{"formula": "NaLi2Lu3S6", "sg": "C2/m, No. 12", "xc": "PET-OMat-S (machine-learned potential)", "volume of the unit cell [Å³]": 489.2, "number of atoms in the cell": 24, "volume per atom [Å³]": 20.38}
{"formula": "In5NAs4", "sg": "R3m, No. 160", "xc": "GFN1-xTB (tight binding)", "unit cell volume (hexagonal axes) [Å³]": 759.5, "number of formula units Z": 3}